- cubic ordered AlSb0.125As0.875 [F-43m]: r²SCAN E_g (r2SCAN, 300 K) 1.24 eV